Crystal	Symmetry	System	Method	Remark	Result
CuAl(11-2) [C2/m] contact on CdSe(110) [F-43m]	-	-	r²SCAN+rVV10 with HSE06 band edges	this method failed a lab check: a barrier's change between two metals on one substrate	Schottky barrier to the conduction band -0.0583 eV; Schottky barrier to the valence band 1.45 eV
pyrochlore Ru2In2O7	-	-	hybrid DFT (HSE06)	-	calculated energy gap 1.59 eV
β-Si3N4	-	C-Si pair (C_{N}–Si_{N})	DFT (r2SCAN)	-	ε(0/2-) − E_v 3.88 eV
tetragonal ReV7	I4/mmm, No. 139	-	PET-OMat-S (machine-learned potential)	-	polycrystalline shear modulus in the Voigt-Reuss-Hill approximation 30.22 GPa; Young's modulus (Voigt–Reuss–Hill average) 86.15 GPa; single-crystal elastic constant C11 232.0 GPa; single-crystal elastic constant C12 199.9 GPa; single-crystal elastic constant C13 147.5 GPa; single-crystal elastic constant C33 282.5 GPa
orthorhombic ordered CsI0.25Br0.75	Cmmm, No. 65	-	hybrid DFT (HSE06)	-	calculated energy gap 5.11 eV
monoclinic Al2InAs3	Cc, No. 9	free holes	HSE06+SOC	-	maximum power factor per unit relaxation time (PF/τ) at 300 K 9.0 ×10¹⁰ W/(m K² s); maximum power factor per unit relaxation time (PF/τ) at 600 K 31 ×10¹⁰ W/(m K² s); maximum power factor per unit relaxation time (PF/τ) at 900 K 57 ×10¹⁰ W/(m K² s)
tetragonal Zr4YN4 (100)	I4/m, No. 87	-	r²SCAN+rVV10	-	surface energy 2.12 J m⁻²
spinel ZnGa2O4	Fd-3m	Zn on Ga's site	hybrid DFT (HSE06)	further charges may be stable	ε(0/-) − E_v 1.00 eV; E_c − ε(0/-) 3.40 eV
orthorhombic Ru7TiO16	Immm, No. 71	neutral O monovacancy, 4e (0.31, 0, 0), O-rich environment	DFT (r2SCAN)	-	unrelaxed E_form 4.06 eV; total magnetic moment change ΔM 1.1 μ_B
rhombohedral BiCa2SbO6	R-3, No. 148	-	DFT (r2SCAN)	-	electron Fröhlich coupling constant 2.14; binding energy of the electron polaron 134 meV; polaron-renormalized electron effective mass 0.92 mₑ; Fröhlich coupling constant α for holes 4.34; E_b (hole polaron) 280 meV; mean longitudinal optical phonon energy 61 meV
Ga3NP2	C222	-	DFT (r2SCAN)	-	mean atomic volume 16.9 Å3/atom
Cs4Zn3F10	Cmce	-	DFT (r2SCAN)	-	shear modulus 16.1 GPa; Young's modulus of elasticity 42.5 GPa; Poisson's ratio 0.32; calculated density 4.91 g cm⁻³; bulk modulus B 38.5 GPa; elastic anisotropy index Aᵁ 0.05
NH4LuP2O7	P21/c	-	DFT (r2SCAN)	-	electron effective mass along an axis tilted 15 degrees from [10−1] 0.52 mₑ; effective mass of electrons along the crystallographic b axis 0.54 mₑ; electron effective mass along an axis tilted 8 degrees from [101] 0.58 mₑ
monoclinic Sc2GeTe4	C2/m, No. 12	F on the Te site, 4i site, fractional coordinates 0.12, 0, 0.46, growth regime where this defect forms most readily	r²SCAN+rVV10 with HSE06 band edges	-	formation energy with the Fermi level at midgap 1.38 eV
tetragonal MoCdTeO6	P-42_1m, No. 113	-	r²SCAN+rVV10	-	STH binding energy 0.55 eV; single-particle level of the hole polaron measured from the VBM 1.55 eV
rhombohedral Zn7V6	R-3m, No. 166	-	DFT (r2SCAN)	-	d_NN(V–V) 2.12 Å; d_NN(Zn–Zn) 2.41 Å; minimum vanadium–zinc bond distance d_min 2.70 Å